DFT results

| crystal | theory | interfacial dipole [eV] |
|---|---|---|
| film of antiperovskite K3AuO(100) on tetragonal WO3(001) | r²SCAN+rVV10 | -3.66 |